Crystal, Symmetry, Theory, Result
Cs2SnSe3, C2/m, r2SCAN+rVV10, formation energy -1.11 eV per atom
Zr3FeCo8Al4, Pm-3m, r2SCAN, magnetic moment 0.50 μB per atom